{"formula": "TaO2(100) deposited on Al6Ge5(10-11)", "xc": "r²SCAN+rVV10", "d_min (film–substrate) [Å]": 1.80}